Calculated properties

Task: estimate the HSEsol result for NaCl-type TmAs.
Answer: cell volume (8 atoms) 181.8 Å³ and volume per atom 22.73 Å³

Q: What does SevenNet-0 (machine-learned potential) give for monoclinic PtRuGeSi [Pm] (remark: doubtful: it relaxed to a cell whose proportions differ from the given one's by over 8%)?
A: The cell volume V (8 atoms) is 123.8 Å³.

Q: What does DFT-r2SCAN give for cubic TiPtZnIn [F-43m]?
A: The unit cell volume (16 atoms) is 263.8 Å³.

Q: What does DFT-r2SCAN give for tetragonal Ta2RuAu [I4/mmm]?
A: The unit cell volume is 130.2 Å³, the number of atoms in the cell is 8 and the volume per atom is 16.28 Å³.